First-principles data

According to r2SCAN with spin–orbit coupling, holes in Ba3SiS5 in Pnma has a Seebeck coefficient S at T = 300 K and doping concentration 1e+18 cm⁻³ of 696 μV K⁻¹, a Seebeck coefficient S at T = 300 K and doping concentration 1e+19 cm⁻³ of 498 μV K⁻¹, a Seebeck coefficient S at T = 300 K and doping concentration 1e+20 cm⁻³ of 307 μV K⁻¹ and a Seebeck coefficient S at T = 300 K and doping concentration 1e+21 cm⁻³ of 130 μV K⁻¹.

At the r2SCAN with spin–orbit coupling level, electron transport in monoclinic YZnF$_{5}$ in C2/c, monoclinic shows a Seebeck coefficient S at T = 300 K and doping concentration 1e+18 cm⁻³ of -424 μV K⁻¹, a Seebeck coefficient S at T = 300 K and doping concentration 1e+19 cm⁻³ of -232 μV K⁻¹ and a Seebeck coefficient S at T = 300 K and doping concentration 1e+20 cm⁻³ of -79 μV K⁻¹.

At the r2SCAN with spin–orbit coupling level, hole carriers in cubic NaClO$_{3}$ (remark: The holes are so heavy that they may hop rather than move in bands, which the calculation assumes) shows a Seebeck coefficient S at T = 300 K and doping concentration 1e+18 cm⁻³ of 815 μV K⁻¹, a Seebeck coefficient S at T = 300 K and doping concentration 1e+19 cm⁻³ of 616 μV K⁻¹, a Seebeck coefficient S at T = 300 K and doping concentration 1e+20 cm⁻³ of 418 μV K⁻¹ and a Seebeck coefficient S at T = 300 K and doping concentration 1e+21 cm⁻³ of 217 μV K⁻¹.

According to r2SCAN with spin–orbit coupling, hole carriers in hexagonal RbCd(CO$_{3}$)F in P$\bar{6}$m2, hexagonal (remark: The holes are so heavy that they may hop rather than move in bands, which the calculation assumes) has a Seebeck coefficient S at T = 300 K and doping concentration 1e+18 cm⁻³ of 779 μV K⁻¹, a Seebeck coefficient S at T = 300 K and doping concentration 1e+19 cm⁻³ of 581 μV K⁻¹, a Seebeck coefficient S at T = 300 K and doping concentration 1e+20 cm⁻³ of 383 μV K⁻¹ and a Seebeck coefficient S at T = 300 K and doping concentration 1e+21 cm⁻³ of 196 μV K⁻¹.

At the r2SCAN with spin–orbit coupling level, hole carriers in orthorhombic LiBH$_{4}$ shows a Seebeck coefficient S at T = 300 K and doping concentration 1e+18 cm⁻³ of 653 μV K⁻¹, a Seebeck coefficient S at T = 300 K and doping concentration 1e+19 cm⁻³ of 456 μV K⁻¹, a Seebeck coefficient S at T = 300 K and doping concentration 1e+20 cm⁻³ of 271 μV K⁻¹ and a Seebeck coefficient S at T = 300 K and doping concentration 1e+21 cm⁻³ of 153 μV K⁻¹.

According to r2SCAN with spin–orbit coupling, electron transport in orthorhombic Ba$_{2}$OBr$_{2}$ in Ibam, orthorhombic has a Seebeck coefficient S at T = 300 K and doping concentration 1e+18 cm⁻³ of -427 μV K⁻¹, a Seebeck coefficient S at T = 300 K and doping concentration 1e+19 cm⁻³ of -234 μV K⁻¹ and a Seebeck coefficient S at T = 300 K and doping concentration 1e+20 cm⁻³ of -80 μV K⁻¹.

At the r2SCAN with spin–orbit coupling level, electrons in ZnSc2S4 in Fd-3m (remark: The undoped crystal's own electrons and holes change the coefficient by 10 μV/K or more up to 10¹⁸ per cm³ at 900 K, and the second set's often at heavier doping and lower temperature too. Those values hang on the gap, and on giving electrons and holes the same relaxation time. r2SCAN usually makes a gap too narrow. HSE06 gives these bands a gap of 1.53 eV) shows a Seebeck coefficient S at T = 300 K and doping concentration 1e+18 cm⁻³ of -344 μV K⁻¹, a Seebeck coefficient S at T = 300 K and doping concentration 1e+19 cm⁻³ of -162 μV K⁻¹ and a Seebeck coefficient S at T = 300 K and doping concentration 1e+20 cm⁻³ of -48 μV K⁻¹.

At the r2SCAN with spin–orbit coupling level, holes in Tl3TaSe4 in I-43m shows a Seebeck coefficient S at T = 300 K and doping concentration 1e+18 cm⁻³ of 658 μV K⁻¹, a Seebeck coefficient S at T = 300 K and doping concentration 1e+19 cm⁻³ of 460 μV K⁻¹, a Seebeck coefficient S at T = 300 K and doping concentration 1e+20 cm⁻³ of 265 μV K⁻¹ and a Seebeck coefficient S at T = 300 K and doping concentration 1e+21 cm⁻³ of 98 μV K⁻¹.

At the r2SCAN with spin–orbit coupling level, electrons in β-InSe in P63/mmc shows a Seebeck coefficient S at T = 300 K and doping concentration 1e+18 cm⁻³ of -231 μV K⁻¹ and a Seebeck coefficient S at T = 300 K and doping concentration 1e+19 cm⁻³ of -81 μV K⁻¹.

According to r2SCAN with spin–orbit coupling, hole carriers in triclinic C$_{6}$H$_{12}$MgO$_{14}$P$_{2}$ in P$\bar{1}$, triclinic (remark: The holes are so heavy that they may hop rather than move in bands, which the calculation assumes) has a Seebeck coefficient S at T = 300 K and doping concentration 1e+18 cm⁻³ of 719 μV K⁻¹, a Seebeck coefficient S at T = 300 K and doping concentration 1e+19 cm⁻³ of 520 μV K⁻¹, a Seebeck coefficient S at T = 300 K and doping concentration 1e+20 cm⁻³ of 323 μV K⁻¹ and a Seebeck coefficient S at T = 300 K and doping concentration 1e+21 cm⁻³ of 138 μV K⁻¹.

According to r2SCAN with spin–orbit coupling, holes in Ag2SiSe3 in P21/c (remark: The undoped crystal's own electrons and holes change the coefficient by 10 μV/K or more up to 10¹⁸ per cm³ at 900 K, and the second set's often at heavier doping and lower temperature too. Those values hang on the gap, and on giving electrons and holes the same relaxation time. r2SCAN usually makes a gap too narrow. HSE06 gives these bands a gap of 1.68 eV) has a Seebeck coefficient S at T = 300 K and doping concentration 1e+18 cm⁻³ of 594 μV K⁻¹, a Seebeck coefficient S at T = 300 K and doping concentration 1e+19 cm⁻³ of 397 μV K⁻¹, a Seebeck coefficient S at T = 300 K and doping concentration 1e+20 cm⁻³ of 210 μV K⁻¹ and a Seebeck coefficient S at T = 300 K and doping concentration 1e+21 cm⁻³ of 69 μV K⁻¹.

At the HSE06 with spin–orbit coupling level, hole carriers in orthorhombic Ca$_{2}$Pd$_{2}$Ge in Fdd2, orthorhombic shows a Seebeck coefficient S at T = 300 K and doping concentration 1e+18 cm⁻³ of -21 μV K⁻¹, a Seebeck coefficient S at T = 300 K and doping concentration 1e+19 cm⁻³ of -20 μV K⁻¹, a Seebeck coefficient S at T = 300 K and doping concentration 1e+20 cm⁻³ of -6 μV K⁻¹ and a Seebeck coefficient S at T = 300 K and doping concentration 1e+21 cm⁻³ of 23 μV K⁻¹.

According to HSE06 with spin–orbit coupling, hole carriers in orthorhombic Ga$_{2}$Te$_{3}$ in Imm2, orthorhombic has a Seebeck coefficient S at T = 300 K and doping concentration 1e+18 cm⁻³ of 519 μV K⁻¹, a Seebeck coefficient S at T = 300 K and doping concentration 1e+19 cm⁻³ of 324 μV K⁻¹, a Seebeck coefficient S at T = 300 K and doping concentration 1e+20 cm⁻³ of 142 μV K⁻¹ and a Seebeck coefficient S at T = 300 K and doping concentration 1e+21 cm⁻³ of 22 μV K⁻¹.

According to r2SCAN with spin–orbit coupling, hole carriers in cubic Cu$_{2}$MoO$_{4}$ in Fd$\bar{3}$m, cubic (remark: The undoped crystal's own electrons and holes change the coefficient by 10 μV/K or more up to 10¹⁸ per cm³ at 600 K and up to 10²⁰ at 900 K, and the second set's often at heavier doping and lower temperature too. Those values, of which some even have their sign reversed, hang on the gap, and on giving electrons and holes the same relaxation time. r2SCAN usually makes a gap too narrow. HSE06 gives these bands a gap of 1.94 eV) has a Seebeck coefficient S at T = 300 K and doping concentration 1e+18 cm⁻³ of 773 μV K⁻¹, a Seebeck coefficient S at T = 300 K and doping concentration 1e+19 cm⁻³ of 575 μV K⁻¹, a Seebeck coefficient S at T = 300 K and doping concentration 1e+20 cm⁻³ of 381 μV K⁻¹ and a Seebeck coefficient S at T = 300 K and doping concentration 1e+21 cm⁻³ of 203 μV K⁻¹.

According to HSE06 with spin–orbit coupling, electron transport in rhombohedral MgAl$_{2}$S$_{4}$ in R$\bar{3}$m, rhombohedral has a Seebeck coefficient S at T = 300 K and doping concentration 1e+18 cm⁻³ of -543 μV K⁻¹, a Seebeck coefficient S at T = 300 K and doping concentration 1e+19 cm⁻³ of -347 μV K⁻¹, a Seebeck coefficient S at T = 300 K and doping concentration 1e+20 cm⁻³ of -169 μV K⁻¹ and a Seebeck coefficient S at T = 300 K and doping concentration 1e+21 cm⁻³ of -61 μV K⁻¹.

According to HSE06 with spin–orbit coupling, hole carriers in orthorhombic BaCu$_{3}$InS$_{4}$ in Ama2, orthorhombic has a Seebeck coefficient S at T = 300 K and doping concentration 1e+18 cm⁻³ of 615 μV K⁻¹, a Seebeck coefficient S at T = 300 K and doping concentration 1e+19 cm⁻³ of 418 μV K⁻¹, a Seebeck coefficient S at T = 300 K and doping concentration 1e+20 cm⁻³ of 226 μV K⁻¹ and a Seebeck coefficient S at T = 300 K and doping concentration 1e+21 cm⁻³ of 62 μV K⁻¹.